First-principles data

Within r2SCAN meta-GGA, Ni<sub>6</sub>IrPd [P4/mmm] is found to have a cell volume of 93.60 Å³ and a number of atoms in the cell of 8.
WNi<sub>6</sub>Ir [Fmmm] was studied in r2SCAN meta-GGA, where its cell volume (32 atoms) equals 370.9 Å³.
Within r2SCAN+rVV10, HfI<sub>2</sub> [P2<sub>1</sub>/m] is found to have a cell volume of 191.9 Å³ and a number of atoms in the cell of 6.
Within SevenNet-0 (machine-learned potential), ilmenite-type magnesium metasilicate is found to have a cell volume (hexagonal axes, Z = 6) of 272.3 Å³ and a volume per atom of 9.078 Å³.
Within r2SCAN+rVV10, PdRu<sub>11</sub>O<sub>48</sub> [C2] is found to have a cell volume of 1717 Å³, a number of formula units Z of 2 and a volume per atom of 14.31 Å³.
Within r2SCAN+rVV10, TlTaS<sub>3</sub> [Pnma] is found to have a cell volume of 460.2 Å³ and a number of formula units Z of 4.
InAl<sub>3</sub>As<sub>4</sub> [Pc] was studied in DFT (PBEsol), where its cell volume (16 atoms) equals 385.8 Å³.
Within MEAM (force field), L12 TiPt<sub>3</sub> is found to have a cell volume of 61.34 Å³ and a number of formula units Z of 1.
TbAu4Cd3 [Im-3m] was studied in r2SCAN meta-GGA, where its cell volume equals 322.9 Å³ and its number of formula units Z equals 2.
Within DFT (PBE), K<sub>4</sub>Sb<sub>3</sub>Br<sub>3</sub> [Cm] is found to have a cell volume of 777.2 Å³ and a number of atoms in the cell of 20.
Rb<sub>2</sub>PdSe<sub>2</sub> [Immm] was studied in r2SCAN+rVV10, where its cell volume equals 288.2 Å³ and its number of atoms in the cell equals 10.
Within r2SCAN meta-GGA, Mg<sub>2</sub>Au<sub>3</sub>Bi [P4/mmm] is found to have a cell volume of 118.5 Å³ and a number of formula units Z of 1.
Within r2SCAN meta-GGA, Pt<sub>7</sub>ThO<sub>16</sub> [P-1] is found to have a cell volume of 275.0 Å³ and a number of atoms in the cell of 24.
NiRuTaO6 [Cmmm] was studied in HSE06 hybrid DFT, where its cell volume (36 atoms) equals 389.5 Å³ and its volume per atom equals 10.82 Å³.
SrLaAlO<sub>4</sub> (SLAO) [I4mm] was studied in r2SCAN meta-GGA, where its cell volume (Z = 2) equals 177.4 Å³ and its volume per atom equals 12.67 Å³.
Ca<sub>8</sub>SnGeP<sub>2</sub> [I4/mmm] was studied in MACE-MPA-0 (machine-learned potential), where its cell volume equals 718.2 Å³ and its number of formula units Z equals 2.
Within DFT (PBEsol), Ca3PdAl3Ge2 [P-62m] is found to have a cell volume of 179.6 Å³ and a number of formula units Z of 1.
C<sub>6</sub>H<sub>4</sub>F<sub>4</sub>I<sub>2</sub>N<sub>2</sub> [P-1] was studied in r2SCAN+D3(BJ), where its cell volume (18 atoms) equals 261.3 Å³ and its volume per atom equals 14.52 Å³.
Within DFT (PBEsol), Li<sub>7</sub>Mg [P-6m2] is found to have a cell volume (8 atoms) of 162.0 Å³.
Within WC, MnFeSn<sub>2</sub> [Fm-3m] is found to have a cell volume (16 atoms) of 257.7 Å³ and a volume per atom of 16.10 Å³.
Within DFT (PBE), CdHgTeSe [R3m] is found to have a cell volume (hexagonal axes) of 406.1 Å³, a number of formula units Z of 3 and a volume per atom of 33.84 Å³.
AgSeF<sub>5</sub> [P4] was studied in rev-vdW-DF2, where its cell volume (Z = 1) equals 151.8 Å³.
Within r2SCAN meta-GGA, SrCu4As2 [R-3m] is found to have a cell volume (hexagonal axes) of 353.4 Å³ and a number of formula units Z of 3.
Within r2SCAN meta-GGA, SrCuSF [P4/nmm] is found to have a cell volume of 134.2 Å³ and a number of atoms in the cell of 8.